First-principles data

Task: estimate the HSE result for Ta₂WSi₆ [C222, No. 21].
Answer: unit cell volume (18 atoms) 252.2 Å³

Q: What does r²SCAN give for Rb7Bi4Hf3TaO18 [Pm]?
A: The unit cell volume is 606.5 Å³ and the number of atoms in the cell is 33.